intermetallic AuIn2 in Cmce, no. 64 was studied in r²SCAN, where its unit cell volume equals 547.7 Å³ and its number of formula units Z equals 8.
Within r²SCAN, intermetallic RhNi2Cu5 in C2/m, no. 12 is found to have a cell volume V of 184.8 Å³ and a number of formula units Z of 2.